Calculated properties

wolframite InTaO$_{4}$
functional: PBE
volume of the unit cell (12 atoms): 149.7 Å³

Ge2 Mo3 Si1 Ta3 (space group #189)
functional: SevenNet-0 (machine-learned potential)
volume of the unit cell (9 atoms): 144.7 Å³

N20 Si11 W4 (space group #164)
functional: r2SCAN
volume of the unit cell: 360.5 Å³
number of formula units Z: 1

Ag2 Pb2 Sr1 (space group #129)
functional: OFR2
volume of the unit cell: 267.9 Å³
number of atoms in the cell: 10

Cr2 Ni1 Zn1 (space group #123)
functional: PET-OMat-S (machine-learned potential)
volume of the unit cell (Z = 1): 47.27 Å³

Cu2GaAlS4 (space group Pmn21)
functional: r2SCAN
volume of the unit cell: 295.5 Å³
number of formula units Z: 2

Sr(SCN)2 (space group C2/m)
functional: r2SCAN
volume of the unit cell: 280.7 Å³
number of formula units Z: 2

Ba3 Nb4 O15 Pb2 (space group #156)
functional: PBEsol
volume of the unit cell: 332.7 Å³
number of atoms in the cell: 24

Al1 Rh1 Tm1 (space group #62)
functional: r2SCAN
volume of the unit cell: 220.3 Å³
number of atoms in the cell: 12

F7 Li1 O3 V3 (space group #1)
functional: r2SCAN+U
volume of the unit cell (Z = 2): 334.9 Å³

Al1 O9 Sc1 Y4 (space group #14)
functional: PBEsol
volume of the unit cell: 835.0 Å³
number of atoms in the cell: 60

Al6 Co2 Ni1 Rh3 (space group #6)
functional: PBEsol
volume of the unit cell: 148.2 Å³
number of formula units Z: 1

P1 Si1 Ti1 (space group #129)
functional: r2SCAN
volume of the unit cell (6 atoms): 88.38 Å³
volume per atom: 14.73 Å³

Fe1 V1 (space group #227)
functional: OFR2
volume of the unit cell (Z = 8): 188.0 Å³

Sn2PAs (space group R3m)
functional: PET-MAD-S 1.6+D3(BJ) (machine-learned potential)
volume of the unit cell (hexagonal axes, 12 atoms): 377.7 Å³
volume per atom: 31.48 Å³

Bi1 Nb1 O6 Sr2 (space group #25)
functional: PBEsol
volume of the unit cell: 166.5 Å³
number of atoms in the cell: 10